First-principles data

When tetragonal Rb2BaNp2O7 in No. 139 is calculated with r2SCAN+U, the Rb 4p PDOS per atom integrated over occupied states is 5.9, the centre of gravity of the occupied Rb 4p states with respect to the top of the valence band is -10.98 eV, the Ba 5p PDOS per atom integrated over occupied states is 5.9, the centre of gravity of the occupied Ba 5p states with respect to the top of the valence band is -12.35 eV, the Np 6d PDOS per atom integrated over occupied states is 1.6 and the centre of gravity of the occupied Np 6d states with respect to the top of the valence band is -4.17 eV.
We ran r²SCAN on tetragonal VCuGa in No. 107 and found that its Ga 4p PDOS per atom integrated over occupied states is 2.5 and its DOS-weighted average of E − E_F over occupied Ga 4p states is -4.14 eV.
We ran r2SCAN+rVV10 on monoclinic Pb2TcBr8 in No. 12 and found that its Pb 6s PDOS per atom integrated over occupied states is 2.0, its centre of gravity of the occupied Pb 6s states with respect to the top of the valence band is -6.61 eV, its Pb 6p PDOS per atom integrated over occupied states is 1.4, its Tc 4d PDOS per atom integrated over occupied states is 5.3, its centre of gravity of the occupied Tc 4d states with respect to the top of the valence band is -2.87 eV and its Br 4p PDOS per atom integrated over occupied states is 5.3.
We ran r²SCAN on Ti2FeNiPt2Al2 in P-4m2 and found that its Ti 3d PDOS per atom integrated over occupied states is 2.9, its DOS-weighted average of E − E_F over occupied Ti 3d states is -2.74 eV, its Fe 3d PDOS per atom integrated over occupied states is 6.9, its DOS-weighted average of E − E_F over occupied Fe 3d states is -1.91 eV, its Ni 3d PDOS per atom integrated over occupied states is 8.9 and its DOS-weighted average of E − E_F over occupied Ni 3d states is -2.00 eV.
When Pt2SnTe3 in P-3m1 is calculated with r2SCAN+rVV10, the Pt 5d PDOS per atom integrated over occupied states is 8.8, the DOS-weighted average of E − E_F over occupied Pt 5d states is -4.17 eV, the Sn 5s PDOS per atom integrated over occupied states is 1.8, the DOS-weighted average of E − E_F over occupied Sn 5s states is -7.09 eV, the Sn 5p PDOS per atom integrated over occupied states is 2.3 and the DOS-weighted average of E − E_F over occupied Sn 5p states is -3.53 eV.
When tetragonal SrLa2SnN in No. 123 is calculated with r2SCAN+rVV10, the La 5d PDOS per atom integrated over occupied states is 1.9, the DOS-weighted average of E − E_F over occupied La 5d states is -2.22 eV, the La 4f PDOS per atom integrated over occupied states is 0.2, the DOS-weighted average of E − E_F over occupied La 4f states is -2.19 eV, the Sn 5s PDOS per atom integrated over occupied states is 1.5 and the DOS-weighted average of E − E_F over occupied Sn 5s states is -7.26 eV.
We ran r²SCAN on Hf6VIr5 in Cmmm and found that its Hf 5d PDOS per atom integrated over occupied states is 3.0, its DOS-weighted average of E − E_F over occupied Hf 5d states is -3.31 eV, its V 3d PDOS per atom integrated over occupied states is 4.1, its DOS-weighted average of E − E_F over occupied V 3d states is -0.92 eV, its Ir 5d PDOS per atom integrated over occupied states is 7.9 and its DOS-weighted average of E − E_F over occupied Ir 5d states is -3.70 eV.
When monoclinic K3Na2NpO6 in No. 12 is calculated with r²SCAN, the O 2p PDOS per atom integrated over occupied states is 4.8 and the centre of gravity of the occupied O 2p states with respect to the top of the valence band is -1.47 eV.
When AgZn2AlO4 in I-42m is calculated with r²SCAN, the Ag 4d PDOS per atom integrated over occupied states is 9.9, the centre of gravity of the occupied Ag 4d states with respect to the top of the valence band is -1.89 eV, the Zn 3d PDOS per atom integrated over occupied states is 9.9, the centre of gravity of the occupied Zn 3d states with respect to the top of the valence band is -5.27 eV, the Al 3p PDOS per atom integrated over occupied states is 0.8 and the centre of gravity of the occupied Al 3p states with respect to the top of the valence band is -4.66 eV.
When monoclinic EuCl2·2H2O in No. 15 is calculated with r2SCAN+rVV10, the H 1s PDOS per atom integrated over occupied states is 0.4, the centre of gravity of the occupied H 1s states with respect to the top of the valence band is -11.10 eV, the Cl 3p PDOS per atom integrated over occupied states is 5.5 and the centre of gravity of the occupied Cl 3p states with respect to the top of the valence band is -5.40 eV.
We ran r2SCAN+rVV10 on triclinic C14H13BrN2O2S in No. 2 and found that its C 2p PDOS per atom integrated over occupied states is 2.9, its centre of gravity of the occupied C 2p states with respect to the top of the valence band is -4.87 eV, its H 1s PDOS per atom integrated over occupied states is 0.7, its centre of gravity of the occupied H 1s states with respect to the top of the valence band is -5.93 eV, its O 2p PDOS per atom integrated over occupied states is 4.8 and its centre of gravity of the occupied O 2p states with respect to the top of the valence band is -3.94 eV.
We ran r²SCAN on orthorhombic Ta4NbW3 in No. 47 and found that its Ta 5d PDOS per atom integrated over occupied states is 4.0, its DOS-weighted average of E − E_F over occupied Ta 5d states is -2.01 eV, its Nb 4d PDOS per atom integrated over occupied states is 4.3, its DOS-weighted average of E − E_F over occupied Nb 4d states is -1.80 eV, its W 5d PDOS per atom integrated over occupied states is 5.0 and its DOS-weighted average of E − E_F over occupied W 5d states is -2.01 eV.
We ran r²SCAN on orthorhombic CeIrH3 in No. 63 and found that its H 1s PDOS per atom integrated over occupied states is 1.1 and its DOS-weighted average of E − E_F over occupied H 1s states is -6.10 eV.
We ran r²SCAN on V6CoAs in Pm-3 and found that its V 3d PDOS per atom integrated over occupied states is 4.0, its DOS-weighted average of E − E_F over occupied V 3d states is -1.73 eV, its Co 3d PDOS per atom integrated over occupied states is 7.7, its DOS-weighted average of E − E_F over occupied Co 3d states is -2.37 eV, its As 4s PDOS per atom integrated over occupied states is 1.5 and its DOS-weighted average of E − E_F over occupied As 4s states is -12.76 eV.
We ran r²SCAN on monoclinic KSmP2S7 in No. 14 and found that its K 3p PDOS per atom integrated over occupied states is 6.0, its centre of gravity of the occupied K 3p states with respect to the top of the valence band is -12.87 eV, its Sm 5d PDOS per atom integrated over occupied states is 1.8, its P 3p PDOS per atom integrated over occupied states is 2.8, its S 3p PDOS per atom integrated over occupied states is 4.6 and its centre of gravity of the occupied S 3p states with respect to the top of the valence band is -2.07 eV.
We ran r²SCAN on Cu5AgAu6 in Immm and found that its Cu 3d PDOS per atom integrated over occupied states is 9.8, its DOS-weighted average of E − E_F over occupied Cu 3d states is -2.47 eV, its Ag 4d PDOS per atom integrated over occupied states is 9.9, its DOS-weighted average of E − E_F over occupied Ag 4d states is -4.86 eV, its Au 5d PDOS per atom integrated over occupied states is 9.8 and its DOS-weighted average of E − E_F over occupied Au 5d states is -4.78 eV.